Calculated properties

We ran GGA-PBEsol on cesium cadmium thallium chloride (CsCdTlCl6) (#149) and found that its unit cell volume (Z = 1) is 305.0 Å³. When nickel silicide (Ni3Si) (#139) is calculated with r²SCAN, the unit-cell volume (8 atoms) is 83.53 Å³.